DFT results

ScGe in Cmcm
functional: r2SCAN+SOC
cell volume V: 152.4 Å³
number of atoms in the cell: 8

NbRh2 in Fd-3m
functional: SG4
cell volume V (Z = 8): 364.0 Å³
volume per atom: 15.17 Å³